First-principles data

compound	symmetry	method	heat of formation [eV/atom]
Co₅La	Cmmm, no. 65	DFT (r2SCAN)	0.04
TiU	P6/mmm, no. 191	DFT (r2SCAN)	-0.05
CsDy(C₂O₄)(SO₄)·H₂O	P2₁/c, no. 14	r²SCAN+rVV10	-1.94
Sr2AgAu3Al4	P-4m2	DFT (r2SCAN)	-0.60